Task: estimate the r²SCAN result for Ga2Zn2YLa (space group P3m1) (remark: metallic, and in good metals electrons carry most of the heat).
Answer: bulk over shear modulus 1.36, longitudinal sound speed 4.77 km/s, transverse sound speed 2.91 km/s, mean sound speed 3.21 km/s, Debye temperature 344 K and minimum lattice thermal conductivity 0.76 W/(m K)